DFT results

r2SCAN gives LaSnF7 (lanthanum tin fluoride) (P2_1, no. 4) a unit cell volume of 302.2 Å³ and a number of atoms in the cell of 18. PBEsol gives MgHf2In intermetallic (P4/mmm, no. 123) a unit cell volume (4 atoms) of 82.71 Å³ and a volume per atom of 20.68 Å³. MS0 gives sodium niobate (NaNbO3) (P4mm, no. 99) a volume of the conventional unit cell of 62.66 Å³ and a number of atoms in the cell of 5. r2SCAN predicts that CrFeAs (chromium iron arsenide) (Pnma, no. 62) has a unit cell volume (Z = 4) of 175.3 Å³. PBEsol gives MgZnSe2 (R-3m) a unit cell volume (hexagonal axes) of 231.3 Å³ and a number of formula units Z of 3. HSE06 predicts that LuRhO3 (lutetium rhodium oxide) (Pnma, no. 62) has a unit cell volume (Z = 4) of 220.4 Å³ and a volume per atom of 11.02 Å³. PBEsol gives CoAgCu2 intermetallic (Pmm2, no. 25) a volume of the conventional unit cell of 50.31 Å³, a number of formula units Z of 1 and a volume per atom of 12.58 Å³. r2SCAN gives Re2CoSn3 intermetallic (Cmmm, no. 65) a volume of the conventional unit cell (Z = 2) of 230.5 Å³. rev-vdW-DF2 predicts that Mo3S5Se (P3m1, no. 156) has a unit cell volume of 163.7 Å³ and a number of atoms in the cell of 9. r2SCAN predicts that FeCoB (iron cobalt boride) (Pnma, no. 62) has a cell volume (Z = 4) of 108.6 Å³. PBEsol predicts that Sc2PtPd intermetallic (Fm-3m, no. 225) has a unit cell volume (16 atoms) of 277.4 Å³. MACE-MPA-0 (machine-learned potential) predicts that Ir2In2B (C2/m) has a volume of the conventional unit cell (10 atoms) of 162.0 Å³. r2SCAN predicts that LiEu3N2 (lithium europium nitride) (P-6m2, no. 187) has a unit-cell volume (Z = 1) of 134.1 Å³. r2SCAN+D3(BJ) predicts that TaTi2 intermetallic (Cmmm, no. 65) has a unit cell volume of 203.7 Å³ and a number of formula units Z of 4. HSE06+D3 predicts that BaSrCuAlO3Te (P4/nmm, no. 129) has a conventional cell volume (Z = 2) of 254.4 Å³ and a volume per atom of 15.90 Å³. PET-OMat-S (machine-learned potential) gives LuScSb (lutetium scandium antimonide) (I4/mmm, no. 139) a unit cell volume of 297.5 Å³ and a number of atoms in the cell of 12.